DFT results

According to DFT-r2SCAN, interstitial carbon (C_i) in Y3Ni19B10 (space group #12) has a ΔV_rel(C_i) of 9.2 Å^3 and a net cell magnetic moment change ΔM for one added C atom of 0.00 μB.